cubic strontium gold antimonide (SrAu4Sb) in No. 216 by r²SCAN -> real part of the dielectric function at 633 nm -0.03, imaginary dielectric function ε2(633 nm) 23